Compound; Space group; System; Functional; Superconducting critical temperature Tc from the isotropic Eliashberg equations [K]
AcIr3Ga2; P6/mmm; -; isotropic Eliashberg theory in r2SCAN; 3.7
TiV2C3; P-3m1; -; isotropic Eliashberg theory in PBEsol; 9.6
NiBe6; R-3; spin-orbit: if heavy; isotropic Eliashberg theory in r2SCAN; 2.8